Calculations on trigonal BaZnOTe (space group P3m1, #156) with PBEsol yield a conventional cell volume of 99.39 Å³ and a number of formula units Z of 1. Calculations on orthorhombic K2LiInAs2 (space group Cmce, #64) with HSE06 yield a volume of the unit cell of 1291 Å³ and a number of atoms in the cell of 48. With rev-vdW-DF2, we obtain for orthorhombic PdCuNiSn (space group Pmn2_1, #31) a volume of the conventional unit cell of 114.9 Å³ and a number of formula units Z of 2. Calculations on Na2MnNiO4 (space group I-4m2) with PET-OMat-S (machine-learned potential) yield a cell volume V of 169.6 Å³ and a number of formula units Z of 2.